Calculated properties

Task: estimate the MACE-MPA-0 (machine-learned potential) result for CdMg6Se2Te5 (R3m).
Answer: cell volume (hexagonal axes) 1367 Å³ and number of atoms in the cell 42

Task: estimate the r2SCAN meta-GGA result for fluorite-type magnesium difluoride.
Answer: unit cell volume 119.2 Å³ and number of formula units Z 4

Q: What does MACE-MPA-0 (machine-learned potential) give for tin lead sulfide (SnPbS2) (R-3m)?
A: The volume of the unit cell (hexagonal axes, Z = 3) is 314.1 Å³ and the volume per atom is 26.18 Å³.

Task: estimate the LDA+U result for LiSbTiSnO6 (R3).
Answer: unit cell volume (hexagonal axes, Z = 3) 346.3 Å³ and volume per atom 11.54 Å³

Q: What does MACE-MPA-0 (machine-learned potential) give for silicon(IV) oxide (I41/amd)?
A: The unit-cell volume (108 atoms) is 2208 Å³.

Task: estimate the SevenNet-0 (machine-learned potential) result for ordered CrGe2Se0.5Te2.5 (C2/m).
Answer: conventional cell volume 606.8 Å³, number of atoms in the cell 24 and volume per atom 25.28 Å³

Task: estimate the r2SCAN meta-GGA result for uranium zirconium carbide (UZr3C4) (I4/mmm).
Answer: unit cell volume 218.6 Å³ and number of formula units Z 2

Task: estimate the r2SCAN+rVV10 result for GdHBr (R3m).
Answer: cell volume V (hexagonal axes, Z = 3) 183.1 Å³

Q: What does SevenNet-0 (machine-learned potential) give for Cd3MgZn2S4Se2 (P3m1)?
A: The unit cell volume is 298.4 Å³ and the number of atoms in the cell is 12.

Task: estimate the DFT (PBEsol) result for wurtzite aluminium arsenide (P63mc).
Answer: cell volume 91.35 Å³, number of formula units Z 2 and volume per atom 22.84 Å³

Q: What does rev-vdW-DF2 give for MgGa2SiO6 (P-6m2)?
A: The unit cell volume (10 atoms) is 102.0 Å³.

Task: estimate the DFT (PBEsol) result for CsNa2LaI6 (R3).
Answer: cell volume V (hexagonal axes, 30 atoms) 1313 Å³ and volume per atom 43.78 Å³

Task: estimate the optPBE-vdW result for intermetallic VMo (P4/nmm).
Answer: volume of the unit cell 58.50 Å³ and number of atoms in the cell 4

Task: estimate the r2SCAN+rVV10 result for zinc indium chromium sulfide (Zn2InCrS5) (P3m1).
Answer: unit-cell volume 1420 Å³, number of atoms in the cell 72 and volume per atom 19.72 Å³

Q: What does r2SCAN meta-GGA give for alpha-ditantalum carbide (P-3m1)?
A: The unit cell volume is 41.42 Å³ and the number of formula units Z is 1.

Task: estimate the DFT (PBEsol) result for intermetallic Cr2NiZn (P4/mmm) (remark: not the ground state).
Answer: unit cell volume 48.58 Å³, number of formula units Z 1 and volume per atom 12.14 Å³

Task: estimate the HSE06 hybrid DFT result for K2TiF6 (P-3m1).
Answer: cell volume (Z = 1) 136.2 Å³ and volume per atom 15.13 Å³

Task: estimate the r2SCAN meta-GGA result for scandium indium oxide (ScInO3) (Pmn21).
Answer: cell volume 222.0 Å³ and number of atoms in the cell 20

Task: estimate the PET-OMAD-S (machine-learned potential) result for Ti2Cr (Cmcm).
Answer: conventional cell volume (Z = 4) 174.4 Å³ and volume per atom 14.53 Å³

Task: estimate the MACE-MPA-0 (machine-learned potential) result for intermetallic Ni3Ag (Cmmm).
Answer: volume of the unit cell (8 atoms) 101.1 Å³ and volume per atom 12.64 Å³

Q: What does DFT-LDA give for tungsten palladium germanide (WPdGe) (P-62m)?
A: The unit cell volume (Z = 3) is 131.8 Å³.

Task: estimate the MACE-MPA-0 (machine-learned potential) result for LiSbS (P21/m).
Answer: volume of the conventional unit cell 147.7 Å³ and number of atoms in the cell 6

Task: estimate the r2SCAN meta-GGA result for LaTiIr2Zn (I-4m2).
Answer: conventional cell volume 192.0 Å³ and number of formula units Z 2

Task: estimate the MACE-MPA-0 (machine-learned potential) result for HfGe2SiO8 (C222).
Answer: unit cell volume 265.5 Å³ and number of atoms in the cell 24

Q: What does DFT (PBE) give for lutetium cobalt phosphide (LuCo3P2) (P6/mmm)?
A: The cell volume (Z = 1) is 77.20 Å³.

Q: What does B3LYP give for tetragonal bismuth(III) oxyiodide (P4/nmm) (remark: it relaxed far from the starting structure)?
A: The unit cell volume (6 atoms) is 233.8 Å³.

Task: estimate the PET-MAD-S 1.6 (machine-learned potential) result for lithium silver palladium hydride (LiAgPdH2) (Cmcm).
Answer: cell volume 215.6 Å³, number of atoms in the cell 20 and volume per atom 10.78 Å³

Q: What does r2SCAN meta-GGA give for strontium palladium germanide (Sr2PdGe3) (Fmmm)?
A: The unit cell volume is 1176 Å³, the number of formula units Z is 8 and the volume per atom is 24.49 Å³.

Q: What does DFT (PBEsol) give for cubic FeZrF6?
A: The cell volume is 528.3 Å³ and the number of atoms in the cell is 32.

Task: estimate the r2SCAN+rVV10 result for niobium dioxychloride (Pnma).
Answer: unit cell volume 254.2 Å³ and number of atoms in the cell 16

Q: What does DFT-LDA give for Ag2GaBSe4 (I-4)?
A: The conventional cell volume (16 atoms) is 335.7 Å³.

Task: estimate the r2SCAN+U result for MgMn2(PO4)2 (P1).
Answer: volume of the unit cell (13 atoms) 164.7 Å³